DFT results

According to PBEsol+DMFT, corundum-type V<sub>2</sub>O<sub>3</sub> (space group R-3c) (+2.4% uniaxial strain along [0001], other dimensions held) has a Sommerfeld parameter γ of 82.05 mJ/(mol K²).
According to PBEsol+DMFT, NiLaCa<sub>2</sub>Sr (space group P4/mmm) has a Sommerfeld parameter γ of 7.195 mJ/(mol K²).
At the PBEsol+DMFT level, WV<sub>2</sub>Ge<sub>2</sub> (space group P4/mbm) shows a Sommerfeld parameter γ of 11.935 mJ/(mol K²).
At the PBEsol+DMFT level, Co3GaAlIn2 (space group C2/m) shows a Sommerfeld parameter γ of 23.772 mJ/(mol K²).
At the PBEsol+DMFT level, MoTi<sub>3</sub>B<sub>4</sub> (space group R-3m) shows a Sommerfeld parameter γ of 7.056 mJ/(mol K²).
At the PBEsol+DMFT level, NbCrVC<sub>3</sub> (space group C2) shows a Sommerfeld parameter γ of 16.848 mJ/(mol K²).
According to PBEsol+DMFT, Co2NiCu (space group P21/m) (-1.5% uniaxial strain along [100]) has a Sommerfeld parameter γ of 73.60 mJ/(mol K²).
At the PBEsol+DMFT level, Mo2GaC (space group P-6m2) (+1.5% shear strain between [1-100] and [11-20]) shows a Sommerfeld parameter γ of 6.100 mJ/(mol K²).
According to PBEsol+DMFT, SnNiSb (space group R-3m) has a Sommerfeld parameter γ of 3.978 mJ/(mol K²).
At the PBEsol+DMFT level, PdFeZr<sub>2</sub>(110) surface (space group P4/mmm) (4.5 Å film) shows a Sommerfeld parameter γ of 8.676 mJ/(mol K²).
According to PBEsol+DMFT, CoLa<sub>3</sub>Sb (space group Pm-3m) has a Sommerfeld parameter γ of 10.540 mJ/(mol K²).
At the PBEsol+DMFT level, In<sub>4</sub>AuNi<sub>3</sub> (space group Im-3m) shows a Sommerfeld parameter γ of 7.992 mJ/(mol K²).
At the PBEsol+DMFT level, IrTi (space group Pm-3m) (at 12 GPa) shows a Sommerfeld parameter γ of 9.008 mJ/(mol K²).
According to PBEsol+DMFT, NiCoHfSi<sub>2</sub> (space group I-4m2) has a Sommerfeld parameter γ of 15.335 mJ/(mol K²).
According to PBEsol+DMFT, Ru3Co (space group Immm) has a Sommerfeld parameter γ of 52.64 mJ/(mol K²).
According to PBEsol+DMFT, AlRu<sub>4</sub>Ti<sub>3</sub> (space group Fmmm) has a Sommerfeld parameter γ of 6.872 mJ/(mol K²).